DFT results

crystal; symmetry; system; theory; remark; result
Ba1 F6 Li1 V1; No. 5; -; r2SCAN+U shifted to the HSE06 gap; -; "static refractive index n(0) 1.47; optical permittivity ε_opt 2.16; index of refraction at 589 nm 1.48; birefringence Δn at long wavelengths 0.014; birefringence at 589 nm 0.015; νd 78"
Ge2 O7 Y2; No. 2; -; r2SCAN; -; "E above hull 31 meV atom⁻¹; atomisation energy per atom 6.08 eV/atom; theoretical density 5.15 g/cm^3"
In1 Mg5 Pt4; No. 123; -; r2SCAN; -; D(EF) 0.22 per eV per atom
Nb6 Ru7; No. 166; -; PBEsol; -; "elastic modulus C33 412.2 GPa; elastic modulus C44 72.24 GPa; polycrystalline Poisson's ratio ν (Hill average) 0.346; polycrystalline longitudinal elastic wave velocity vl 6.055 km/s; polycrystalline shear wave velocity 2.940 km/s; Debye temperature from elastic wave velocities 393.9 K"
LaRuSi2; P21/m; -; r2SCAN; -; "RMS atomic displacement (La, a axis, 298 K) 0.077 Å; root-mean-square displacement of lanthanum atoms along b at 298 K 0.073 Å; rms vibrational amplitude of lanthanum in the c direction at 298 K 0.064 Å; RMS atomic displacement (Ru, a axis, 298 K) 0.059 Å; root-mean-square displacement of ruthenium atoms along b at 298 K 0.068 Å; rms vibrational amplitude of ruthenium in the c direction at 298 K 0.062 Å"
Al2 Fe1 Pd1 Pt2 Ti2; No. 115; -; r2SCAN; -; average volume per atom 14 A^3/atom
KNa2MgH5; Immm; -; HSE06; -; "theoretical minimum direct energy gap 4.48 eV; theoretical band-gap energy (incl. SOC) 3.92 eV"
RuInF6; R-3m; -; PBEsol+DMFT; not the ground state; "largest lasting magnetic moment of any d shell in the paramagnetic regime 2.710 Bohr magnetons; instantaneous d-shell moment (maximum over sites) 2.900 Bohr magnetons"
Nd3Th; Pm-3m; -; anisotropic Eliashberg theory in r2SCAN; -; anisotropic Eliashberg Tc (r2SCAN) 7.2 K
Al1 B1 Hg1 O6 Sn1; No. 146; -; PBEsol; -; CBM effective mass 0.30 mₑ
Mn1 Sb1 Se4; No. 10; -; r2SCAN+rVV10; -; "orbital-resolved DOS at EF for Mn 3d (eV⁻¹ per Mn atom) 0.49; orbital-resolved DOS at EF for Sb 5s (eV⁻¹ per Sb atom) 0.25; orbital-resolved DOS at EF for Sb 5p (eV⁻¹ per Sb atom) 0.047; orbital-resolved DOS at EF for Se 4p (eV⁻¹ per Se atom) 0.32"
Fe1 Mo1 Zr1; No. 38; -; r2SCAN; -; average volume per atom 17 A^3/atom
In1 La2 O6 Y1; No. 14; -; HSE06; -; theoretical bandgap energy 5.7 eV
In1 Pd2 Ti1; No. 194; (10-10) facet, film thickness 3.8 Å; PBEsol; -; electron work function 4.6 eV
Ca1 Cd1 O4 Si1; No. 62; -; r2SCAN; -; "hole effective mass along the b axis 1.5 mₑ; effective mass of holes in the c direction 3.2 mₑ; hole eff. mass (a direction) 5.5 mₑ"
Co1 Hf1 N3 Y1; No. 12; -; r2SCAN; -; "theoretical density 8.09 g/cm^3; atomisation energy per atom 6.13 eV/atom"